| Compound | Symmetry | Theory | ΔHf [eV per atom] |
|---|---|---|---|
| orthorhombic lanthanum scandium oxide (LaSc2O4) | #63 | SevenNet-0 (machine-learned potential) | -3.33 |